DFT results

MACE-MPA-0 (machine-learned potential) gives Ti2MnIr2CoAl2 (P-4m2) a volume of the unit cell (Z = 1) of 109.9 Å³. BEEF-vdW predicts that Y2CuZnP2O2 (P-4m2) has a volume of the unit cell of 130.1 Å³, a number of atoms in the cell of 8 and a volume per atom of 16.26 Å³. PBEsol gives RbBC7 (Amm2) a volume of the unit cell of 247.8 Å³, a number of atoms in the cell of 18 and a volume per atom of 13.77 Å³. r2SCAN gives Ga6BAs7 (R3m) a volume of the unit cell (hexagonal axes, Z = 3) of 903.2 Å³. r2SCAN+rVV10 gives Rb4MgBr6 (R-3c) a volume of the unit cell (hexagonal axes) of 2305 Å³ and a number of atoms in the cell of 66. HSE06 gives Y2ScCu3 (P4/mmm) a volume of the unit cell of 119.9 Å³ and a number of atoms in the cell of 6. PET-OMat-S (machine-learned potential) predicts that RuCo2NiSi2 (P3m1) has a volume of the unit cell (Z = 1) of 68.29 Å³ and a volume per atom of 11.38 Å³. LDA predicts that Cd2STe (P3m1) has a volume of the unit cell (4 atoms) of 113.5 Å³. HSEsol gives orthoferrite YbFeO3 (Pnma) a volume of the unit cell of 214.4 Å³ and a number of formula units Z of 4. PET-OMat-S (machine-learned potential) gives GeNb2SiSb2 (P-4m2) a volume of the unit cell of 114.3 Å³, a number of formula units Z of 1 and a volume per atom of 19.04 Å³. EAM (force field) gives W3Ti2 (C2/m) a volume of the unit cell of 167.1 Å³ and a number of formula units Z of 2. vdW-DF2 gives TiNbCu (P4/nmm) a volume of the unit cell (Z = 2) of 100.1 Å³. PET-OMAD-S (machine-learned potential) gives RbLiGa2S4 (I-4) a volume of the unit cell of 372.6 Å³ and a number of formula units Z of 2. PET-MAD-S 1.6+D3(BJ) (machine-learned potential) gives W4SSe7 (P3m1) a volume of the unit cell of 244.9 Å³ and a number of formula units Z of 1. B3PW91 predicts that K2PdS2 (Immm) has a volume of the unit cell (Z = 2) of 247.6 Å³. r2SCAN0 predicts that SnO2 (C2/m) has a volume of the unit cell (30 atoms) of 365.1 Å³ and a volume per atom of 12.17 Å³. SevenNet-0 (machine-learned potential) gives Cs6OBr4 (R-3c) a volume of the unit cell (hexagonal axes) of 3011 Å³, a number of atoms in the cell of 66 and a volume per atom of 45.62 Å³. HSE06+D3(BJ) gives Bi2OSeCl2 (Cm) a volume of the unit cell (Z = 2) of 286.2 Å³. r2SCAN gives BaSn3Te2S2 (Pm) a volume of the unit cell of 248.2 Å³, a number of atoms in the cell of 8 and a volume per atom of 31.03 Å³. r2SCAN+rVV10 gives MgMn2Se2Te (Imm2) (remark: not the ground state) a volume of the unit cell of 332.0 Å³, a number of formula units Z of 2 and a volume per atom of 27.66 Å³. r2SCAN gives Cr7TiO12 (P1) a volume of the unit cell of 195.0 Å³ and a number of atoms in the cell of 20. PBEsol gives Sb3GaN2As2 (Cmm2) a volume of the unit cell (16 atoms) of 339.1 Å³. SevenNet-0 (machine-learned potential) predicts that Lu2Zr2Ag (I4/mmm) (remark: doubtful: it relaxed to a cell whose proportions differ from the given one's by over 8%) has a volume of the unit cell of 247.7 Å³ and a number of formula units Z of 2. HSE06 predicts that InAl3P4 (Cm) has a volume of the unit cell (16 atoms) of 347.3 Å³ and a volume per atom of 21.71 Å³.